Simulation summary

CuAg2Zn (Imm2); r²SCAN; colour parameter L* 95; CIELAB a* -5; b* 18; CIELAB chroma C* 19
SrRu4B4 (P42/n); r²SCAN; colour parameter L* 75; CIELAB a* 0.00; b* 0.00; CIELAB chroma C* 0.00